Computed values

NaCdI3 (R-3) by DFT (PBEsol) -> cell volume (hexagonal axes) 1069 Å³, number of formula units Z 6, volume per atom 35.62 Å³
Cd2Ge2PAs3 (C2) by DFT (r2SCAN) -> volume of the unit cell 785.9 Å³, number of atoms in the cell 32
tetragonal Cs2NbBr2I4 (I4/mmm, #139) by vdW-DF3-opt2 -> volume of the unit cell (18 atoms) 694.1 Å³
Li2PtF6 (P42/mnm) by DFT-LDA -> cell volume V (18 atoms) 184.2 Å³
trigonal Fe2In3 (P-3m1, #164) by hybrid DFT (HSE06) -> cell volume 100.4 Å³, number of atoms in the cell 5
tetragonal Co5Al3 (P4/mmm, #123) by DFT (r2SCAN) -> volume of the conventional unit cell 90.80 Å³, number of atoms in the cell 8, volume per atom 11.35 Å³
tetragonal CrRu5 (P4/mmm, #123) by DFT (r2SCAN) -> cell volume 79.68 Å³, number of atoms in the cell 6
V2WGe6 (C222) by DFT (r2SCAN) -> unit cell volume (18 atoms) 263.7 Å³, volume per atom 14.65 Å³
Al3GaSe6 (R3) by DFT-LDA -> unit cell volume (hexagonal axes, 30 atoms) 605.6 Å³, volume per atom 20.19 Å³
tetragonal LaPtAlO (P4/nmm, #129) by DFT (PBEsol) -> unit cell volume 150.1 Å³, number of atoms in the cell 8
monoclinic KC2N2I (C2/m, #12) by PET-OMAD-S (machine-learned potential) -> cell volume V (12 atoms) 301.2 Å³, volume per atom 25.10 Å³
orthorhombic VO2F (Ima2, #46) by r2SCAN+rVV10 -> unit-cell volume 191.2 Å³, number of atoms in the cell 16